DFT results

Calculations on a (010) slab of Al2B2N3As (#8) (4.0 Å thick film) with GGA-PBEsol (remark: doubtful: a label or description may not fit the structure that was computed) yield a workfunction of 4.30 eV.
With GGA-PBEsol, we obtain for a (110) slab of ordered ScSe0.8S0.2 (#87) (12.0 Å thick film) a workfunction of 3.12 eV.